DFT results

We ran HSE06+D3 on PtP4F12 [I-43m] and found that its unit-cell volume is 551.8 Å³ and its number of formula units Z is 2. We ran DFT (PBEsol) on KBe2BO3F2 [R32] and found that its unit-cell volume (hexagonal axes) is 320.5 Å³ and its number of formula units Z is 3. We ran DFT (PBEsol) on ScLiSe2 [P-421m] and found that its unit-cell volume (Z = 2) is 163.4 Å³. We ran DFT (r2SCAN) on Ti3Ni3Cd2Si [Amm2] and found that its unit-cell volume is 264.4 Å³ and its number of formula units Z is 2. We ran DFT (r2SCAN) on Na4Mn2Sc3RhO10 [Cm] and found that its unit-cell volume (40 atoms) is 455.2 Å³. When BiAu2Br5 [I4/m] is calculated with r2SCAN+D4, the unit-cell volume is 504.6 Å³, the number of atoms in the cell is 16 and the volume per atom is 31.54 Å³. We ran DFT (PBEsol) on MgZn5Se4Te2 [P31m] and found that its unit-cell volume is 297.7 Å³, its number of atoms in the cell is 12 and its volume per atom is 24.81 Å³. We ran rVV10 on As4Se5 [P21/m] and found that its unit-cell volume is 508.1 Å³ and its number of formula units Z is 2.